formula & symmetry & case & theory & formation energy [eV] \\
\hline
Cu2In2TeS3 & C2 & neutral S vacancy, S-rich & DFT-r2SCAN & 2.15 \\